{"compound": "KBe2AlF8", "space_group": "R-3m", "method": "HSE06 hybrid DFT", "theoretical minimum direct band gap [eV]": 9.11, "theoretical band-gap energy (incl. SOC) [eV]": 8.97}
{"compound": "C5H8FNO2", "space_group": "P212121", "method": "HSE06 hybrid DFT", "theoretical minimum direct band gap [eV]": 6.97, "theoretical band-gap energy (incl. SOC) [eV]": 6.97}
{"compound": "CsPbSbBr6", "space_group": "P312", "method": "HSE06 hybrid DFT", "theoretical minimum direct band gap [eV]": 3.51, "theoretical band-gap energy (incl. SOC) [eV]": 3.15, "theoretical direct band gap with SOC [eV]": 3.17}
{"compound": "GeTeSe", "space_group": "P1", "method": "HSE06 hybrid DFT", "theoretical minimum direct band gap [eV]": 0.97, "theoretical band-gap energy (incl. SOC) [eV]": 0.76, "theoretical direct band gap with SOC [eV]": 0.88}
{"compound": "Cs2CrSe2S", "space_group": "C2/c", "method": "HSE06 hybrid DFT", "theoretical minimum direct band gap [eV]": 0.82}
{"compound": "NaOH", "space_group": "Pbcm", "method": "r2SCAN meta-GGA", "theoretical minimum direct band gap [eV]": 4.33}
{"compound": "RbAgNpSe3", "space_group": "Cmcm", "method": "HSE06 hybrid DFT", "theoretical minimum direct band gap [eV]": 1.69}
{"compound": "RaCeO3", "space_group": "Imma", "method": "r2SCAN meta-GGA", "theoretical minimum direct band gap [eV]": 2.46, "theoretical band-gap energy (incl. SOC) [eV]": 2.20}
{"compound": "C10H8Cl2Fe", "space_group": "C2/c", "method": "HSE06 hybrid DFT", "theoretical minimum direct band gap [eV]": 4.92, "theoretical band-gap energy (incl. SOC) [eV]": 4.86}
{"compound": "WSI", "space_group": "F-43m", "method": "HSE06 hybrid DFT", "theoretical minimum direct band gap [eV]": 2.01}
{"compound": "BaSr4O5", "space_group": "R-3m", "method": "HSE06 hybrid DFT", "theoretical minimum direct band gap [eV]": 4.24}
{"compound": "Pb2WF8", "space_group": "P-1", "method": "HSE06 hybrid DFT", "theoretical minimum direct band gap [eV]": 2.25}